compound; space group; functional; remark; result
MnFe3Ge8; P4/mmm; r²SCAN; -; total magnetic moment 0.00 μB per formula unit
MnP-type IrSi; Pnma; revPBE; -; total spin moment 0.00 μB per formula unit
Ta5NbS4; Aem2; r²SCAN+rVV10; -; magnetic moment per formula unit 0.00 μB
Zr3Si; P4_2/n; r²SCAN; -; total spin moment per formula unit 0.00 μB
CsUVBr6; P312; r²SCAN+U+rVV10; -; total magnetization per formula unit 6.00 μ_B
HfNb2CrC4; R3m; optB88-vdW; another spin order may be lower; total spin moment 1.95 μB per formula unit
C2HO2NS2; P-1; r²SCAN+D4; -; M_tot 0.00 μB per formula unit
Hf8Zr8C12F9; P-3m1; PBEsol; -; M_tot 0.00 μB per formula unit
B2 NiMn; Pm-3m; PBE; -; total magnetization per formula unit 4.42 μ_B
Li2DyPb; Fm-3m; r²SCAN; 4f moments left out; total spin moment per formula unit 0.00 μB
LaZn3Al; I4mm; r²SCAN; -; magnetic moment 0.00 μB/formula unit
LiAgFe2Te4; P222; r²SCAN+rVV10; -; magnetic moment 0.00 μB/formula unit